Task: estimate the PBE0 result for a defect pair of a Si dopant on a Hf site and a N dopant on an O site in HfO2 [Pca21, orthorhombic] (remark: some electrons of N_O–Si_Hf(-2) may be the host's own).
Answer: association energy (energy cost of separating the pair) for (N_O-Si_Hf)²⁻ from N_O⁻ + Si_Hf⁻ 0.01 eV

Q: What does hybrid DFT (HSE06) give for a defect pair of a Be dopant on a Ga site and an Al dopant on a Ga site in wurtzite GaN?
A: The association energy (energy cost of separating the pair) for p-type limit, EF = Ev is 0.00 eV, the association energy (energy cost of separating the pair) for EF = Ev + Eg/2 is -0.02 eV, the association energy (energy cost of separating the pair) for n-type limit, EF = Ec is -0.02 eV and the association energy (energy cost of separating the pair) for neutral pair from neutral constituents is 0.00 eV.

Q: What does hybrid DFT (HSE06) give for Sc on Zr's site next to a vacancy of O in monoclinic ZrO2 [P21/c]?
A: The association energy (energy cost of separating the pair) for (Sc_Zr-V_O)²⁺ from Sc_Zr⁰ + V_O²⁺ is 0.54 eV, the association energy (energy cost of separating the pair) for (Sc_Zr-V_O)⁺ from Sc_Zr⁻ + V_O²⁺ is 0.78 eV, the association energy (energy cost of separating the pair) for (Sc_Zr-V_O)⁰ from Sc_Zr⁻ + V_O⁺ is 0.43 eV and the association energy (energy cost of separating the pair) for (Sc_Zr-V_O)⁻ from Sc_Zr⁻ + V_O⁰ is 0.00 eV.

Q: What does DFT (r2SCAN) give for a defect pair of the C interstitial and substitutional Bi in diamond cubic Si?
A: The association energy (energy cost of separating the pair) for (Bi_Si-C_i)⁺ from Bi_Si⁺ + C_i⁰ is 0.45 eV.

Task: estimate the hybrid DFT (HSE06) result for a defect pair of the N interstitial and a P dopant on a C site in 4H-SiC [P63mc, hexagonal] (remark: N_i can rearrange into a lower defect).
Answer: association energy (energy cost of separating the pair) for (P_C-N_i)²⁺ from P_C⁺ + N_i⁺ -0.65 eV and association energy (energy cost of separating the pair) for (P_C-N_i)⁰ from P_C⁺ + N_i⁻ 0.55 eV

Q: What does DFT (r2SCAN) give for a defect pair of an Y dopant on a Hf site and a F dopant on an O site in HfZrO4 [Pc, monoclinic] (long-range-ordered alloy)?
A: The association energy (energy cost of separating the pair) for (F_O-Y_Hf)⁺ from F_O⁺ + Y_Hf⁰ is 0.18 eV, the association energy (energy cost of separating the pair) for (F_O-Y_Hf)⁰ from F_O⁺ + Y_Hf⁻ is 0.38 eV and the association energy (energy cost of separating the pair) for (F_O-Y_Hf)²⁻ from F_O⁻ + Y_Hf⁻ is 0.27 eV.

Task: estimate the hybrid DFT (HSE06) result for a defect pair of a F dopant on an O site and a C dopant on a Si site in α-quartz SiO2 [P3221, trigonal] (remark: the host may rearrange around F_O(0)).
Answer: association energy (energy cost of separating the pair) for neutral pair from neutral constituents 2.47 eV

Q: What does hybrid DFT (HSE06) give for C on O's site next to W on In's site in bixbyite In2O3 [Ia-3] (remark: the host may rearrange around C_O–W_In(+8); C_O–W_In(+8) may not be converged; C_O(+6) may not be converged; a level of C_O–W_In may be missing)?
A: The association energy (energy cost of separating the pair) for Fermi level at the host's own trapped hole's level is -6.15 eV.

Task: estimate the hybrid DFT (HSE06) result for a defect pair of the Si vacancy and a Hf dopant on a Si site in β-Si3N4 (remark: Hf_Si–v_Si(-4) may not be converged; Hf_Si–v_Si can rearrange into a lower defect; some electrons of Hf_Si(-2) may be the host's own; v_Si(-4) may not be converged; v_Si can rearrange into a lower defect).
Answer: association energy (energy cost of separating the pair) for n-type limit, EF = Ec 0.59 eV